Within r²SCAN+rVV10, ZnInAsSe [R3m] is found to have a B/G of 2.23, a longitudinal wave velocity of 4.25 km s⁻¹, a transverse wave speed cT of 2.25 km s⁻¹, a Debye-averaged speed of sound of 2.51 km s⁻¹, a Debye temperature θD of 254 K and a κph,min of 0.56 W/(m·K). rhombohedral NiIr3 [R-3m, #166] was studied in DFT (r2SCAN) (remark: metallic, and in good metals electrons carry most of the heat), where its B/G equals 1.68, its longitudinal wave velocity equals 5.47 km s⁻¹, its transverse wave speed cT equals 3.15 km s⁻¹, its Debye-averaged speed of sound equals 3.50 km s⁻¹, its Debye temperature θD equals 438 K and its κph,min equals 1.2 W/(m·K). Within DFT (r2SCAN), cubic Ba2HfSnO6 [Fm-3m, #225] is found to have a B/G of 1.61, a longitudinal wave velocity of 6.27 km s⁻¹, a transverse wave speed cT of 3.65 km s⁻¹, a Debye-averaged speed of sound of 4.05 km s⁻¹, a Debye temperature θD of 497 K and a κph,min of 1.3 W/(m·K). Within r²SCAN+rVV10, Na2Po [Fm-3m] is found to have a B/G of 1.77, a longitudinal wave velocity of 2.84 km s⁻¹, a transverse wave speed cT of 1.61 km s⁻¹, a Debye-averaged speed of sound of 1.79 km s⁻¹, a Debye temperature θD of 165 K and a κph,min of 0.32 W/(m·K). Cu2MnTe2 [F-43m] was studied in DFT (r2SCAN), where its B/G equals 2.88, its longitudinal wave velocity equals 3.74 km s⁻¹, its transverse wave speed cT equals 1.82 km s⁻¹, its Debye-averaged speed of sound equals 2.05 km s⁻¹, its Debye temperature θD equals 218 K and its κph,min equals 0.53 W/(m·K). Within DFT (r2SCAN), orthorhombic K2ZnSi [Cmcm, #63] is found to have a B/G of 1.93, a longitudinal wave velocity of 3.72 km s⁻¹, a transverse wave speed cT of 2.06 km s⁻¹, a Debye-averaged speed of sound of 2.30 km s⁻¹, a Debye temperature θD of 219 K and a κph,min of 0.45 W/(m·K). Within DFT (r2SCAN), triclinic Ag5Zn2Al2 [P-1, #2] (remark: metallic, and in good metals electrons carry most of the heat) is found to have a B/G of 3.12, a longitudinal wave velocity of 3.94 km s⁻¹, a transverse wave speed cT of 1.87 km s⁻¹, a Debye-averaged speed of sound of 2.10 km s⁻¹, a Debye temperature θD of 246 K and a κph,min of 0.66 W/(m·K). orthorhombic ZnAl5 [Cmmm, #65] was studied in DFT (r2SCAN) (remark: metallic, and in good metals electrons carry most of the heat), where its B/G equals 2.05, its longitudinal wave velocity equals 6.52 km s⁻¹, its transverse wave speed cT equals 3.55 km s⁻¹, its Debye-averaged speed of sound equals 3.96 km s⁻¹, its Debye temperature θD equals 470 K and its κph,min equals 1.2 W/(m·K). Within r²SCAN+U, triclinic (VO)3(AsO4)2·2H2O [P-1, #2] is found to have a B/G of 1.58, a longitudinal wave velocity of 6.31 km s⁻¹, a transverse wave speed cT of 3.69 km s⁻¹, a Debye-averaged speed of sound of 4.09 km s⁻¹, a Debye temperature θD of 555 K and a κph,min of 1.6 W/(m·K). Within DFT (r2SCAN), tetragonal ScPtGa5 [P4/mmm, #123] (remark: metallic, and in good metals electrons carry most of the heat) is found to have a B/G of 2.72, a longitudinal wave velocity of 4.29 km s⁻¹, a transverse wave speed cT of 2.13 km s⁻¹, a Debye-averaged speed of sound of 2.39 km s⁻¹, a Debye temperature θD of 275 K and a κph,min of 0.71 W/(m·K). Within DFT (r2SCAN), Y4Ni3Al16 [P4/mmm] (remark: metallic, and in good metals electrons carry most of the heat) is found to have a B/G of 1.39, a longitudinal wave velocity of 6.89 km s⁻¹, a transverse wave speed cT of 4.17 km s⁻¹, a Debye-averaged speed of sound of 4.61 km s⁻¹, a Debye temperature θD of 529 K and a κph,min of 1.3 W/(m·K). monoclinic vanadium diantimonide [C2/m, #12] was studied in DFT (r2SCAN) (remark: metallic, and in good metals electrons carry most of the heat), where its B/G equals 1.27, its longitudinal wave velocity equals 4.59 km s⁻¹, its transverse wave speed cT equals 2.85 km s⁻¹, its Debye-averaged speed of sound equals 3.14 km s⁻¹, its Debye temperature θD equals 339 K and its κph,min equals 0.75 W/(m·K). orthorhombic MgZr2Rh3 [Cmmm, #65] was studied in DFT (r2SCAN) (remark: metallic, and in good metals electrons carry most of the heat), where its B/G equals 3.40, its longitudinal wave velocity equals 5.13 km s⁻¹, its transverse wave speed cT equals 2.36 km s⁻¹, its Debye-averaged speed of sound equals 2.66 km s⁻¹, its Debye temperature θD equals 309 K and its κph,min equals 0.84 W/(m·K). tetragonal Pd9Zn2Bi [P4/mmm, #123] was studied in DFT (r2SCAN) (remark: metallic, and in good metals electrons carry most of the heat), where its B/G equals 4.34, its longitudinal wave velocity equals 4.23 km s⁻¹, its transverse wave speed cT equals 1.78 km s⁻¹, its Debye-averaged speed of sound equals 2.01 km s⁻¹, its Debye temperature θD equals 240 K and its κph,min equals 0.70 W/(m·K). Within r²SCAN+rVV10, orthorhombic La3SiN [Pnma, #62] (remark: metallic, and in good metals electrons carry most of the heat) is found to have a B/G of 3.59, a longitudinal wave velocity of 4.11 km s⁻¹, a transverse wave speed cT of 1.85 km s⁻¹, a Debye-averaged speed of sound of 2.09 km s⁻¹, a Debye temperature θD of 213 K and a κph,min of 0.51 W/(m·K). orthorhombic NiPdB [Fdd2, #43] was studied in DFT (r2SCAN) (remark: metallic, and in good metals electrons carry most of the heat), where its B/G equals 3.43, its longitudinal wave velocity equals 5.73 km s⁻¹, its transverse wave speed cT equals 2.63 km s⁻¹, its Debye-averaged speed of sound equals 2.96 km s⁻¹, its Debye temperature θD equals 399 K and its κph,min equals 1.3 W/(m·K). Within DFT (r2SCAN), Ca5Si2O8(SO4) [Pnma] is found to have a B/G of 1.96, a longitudinal wave velocity of 6.69 km s⁻¹, a transverse wave speed cT of 3.69 km s⁻¹, a Debye-averaged speed of sound of 4.11 km s⁻¹, a Debye temperature θD of 516 K and a κph,min of 1.4 W/(m·K). Within DFT (r2SCAN), hexagonal Hf2TiZn6 [P6/mmm, #191] (remark: metallic, and in good metals electrons carry most of the heat) is found to have a B/G of 1.53, a longitudinal wave velocity of 4.90 km s⁻¹, a transverse wave speed cT of 2.90 km s⁻¹, a Debye-averaged speed of sound of 3.21 km s⁻¹, a Debye temperature θD of 379 K and a κph,min of 0.94 W/(m·K). Within r²SCAN+U, monoclinic MnFe3(PO4)4 [Pm, #6] is found to have a B/G of 1.18, a longitudinal wave velocity of 5.91 km s⁻¹, a transverse wave speed cT of 3.73 km s⁻¹, a Debye-averaged speed of sound of 4.10 km s⁻¹, a Debye temperature θD of 542 K and a κph,min of 1.5 W/(m·K). orthorhombic NiGeS [Pca21, #29] was studied in DFT (r2SCAN), where its B/G equals 1.46, its longitudinal wave velocity equals 6.26 km s⁻¹, its transverse wave speed cT equals 3.75 km s⁻¹, its Debye-averaged speed of sound equals 4.15 km s⁻¹, its Debye temperature θD equals 503 K and its κph,min equals 1.3 W/(m·K). tetragonal InGa5Al [P4/mmm, #123] was studied in DFT (r2SCAN) (remark: metallic, and in good metals electrons carry most of the heat), where its B/G equals 5.28, its longitudinal wave velocity equals 3.34 km s⁻¹, its transverse wave speed cT equals 1.30 km s⁻¹, its Debye-averaged speed of sound equals 1.47 km s⁻¹, its Debye temperature θD equals 162 K and its κph,min equals 0.45 W/(m·K). Within DFT (r2SCAN), tetragonal AgCu2TaS4 [P-42m, #111] is found to have a B/G of 1.78, a longitudinal wave velocity of 3.52 km s⁻¹, a transverse wave speed cT of 2.00 km s⁻¹, a Debye-averaged speed of sound of 2.22 km s⁻¹, a Debye temperature θD of 233 K and a κph,min of 0.52 W/(m·K). Within DFT (r2SCAN), LaPdF7 [P21/c] is found to have a B/G of 1.80, a longitudinal wave velocity of 4.01 km s⁻¹, a transverse wave speed cT of 2.26 km s⁻¹, a Debye-averaged speed of sound of 2.52 km s⁻¹, a Debye temperature θD of 301 K and a κph,min of 0.77 W/(m·K). orthorhombic MnTaNbO6 [P21212, #18] was studied in r²SCAN+U, where its B/G equals 2.22, its longitudinal wave velocity equals 6.01 km s⁻¹, its transverse wave speed cT equals 3.19 km s⁻¹, its Debye-averaged speed of sound equals 3.56 km s⁻¹, its Debye temperature θD equals 466 K and its κph,min equals 1.3 W/(m·K).